Formula  Symmetry  Theory  Remark  Result
Al4N2PAs  Pm, monoclinic  r²SCAN  -  conventional cell volume 123.6 Å³; number of atoms in the cell 8
CeNi  R-3m  HSEsol+SOC  -  unit cell volume (hexagonal axes, 6 atoms) 103.3 Å³
Y6NbO12  R-3, rhombohedral  MS-PBEl  -  volume of the conventional unit cell (hexagonal axes) 784.1 Å³; number of atoms in the cell 57
RuAlCo  Pmm2  r²SCAN  not the ground state  cell volume (6 atoms) 73.64 Å³
GdYO3  P3m1, trigonal  SevenNet-l3i5 (machine-learned potential)  -  conventional cell volume 71.05 Å³; number of atoms in the cell 5; volume per atom 14.21 Å³
Sc2AlGaN4  Cm, monoclinic  PBE  -  unit cell volume 166.9 Å³; number of formula units Z 2; volume per atom 10.43 Å³
RbPd5Sb3  Cmcm, orthorhombic  r²SCAN  -  cell volume V 784.1 Å³; number of formula units Z 4
silicon ditelluride (SiTe2)  Ibam, orthorhombic  r2SCAN+rVV10  -  volume of the unit cell (Z = 4) 414.7 Å³
NiGeN2  P63/mmc, hexagonal  HSE06  -  unit cell volume (Z = 2) 80.80 Å³; volume per atom 10.10 Å³
CaAgP  P63/mmc, hexagonal  HSE06  -  unit cell volume (Z = 2) 126.1 Å³; volume per atom 21.02 Å³
SiSbAsO7  P63, hexagonal  PBEsol  -  unit cell volume (20 atoms) 281.9 Å³
cubic perovskite SrFeO3  Pm-3m  PET-OMat-S (machine-learned potential)  -  volume of the conventional unit cell 59.46 Å³; number of atoms in the cell 5; volume per atom 11.89 Å³
Mg3Ru2  P4132, cubic  r²SCAN  -  unit cell volume (20 atoms) 330.2 Å³
PbGeSi14C4  P1, triclinic  PBEsol  doubtful: it relaxed to a cell whose proportions differ from the given one's by over 8%  conventional cell volume 331.9 Å³; number of atoms in the cell 20
C6H9N3Se2  P21, monoclinic  r2SCAN+D3(BJ)  -  unit cell volume 498.7 Å³; number of atoms in the cell 40; volume per atom 12.47 Å³
ZnInSbSe  R3m  r2SCAN+rVV10  -  volume of the conventional unit cell (hexagonal axes, Z = 3) 346.8 Å³; volume per atom 28.90 Å³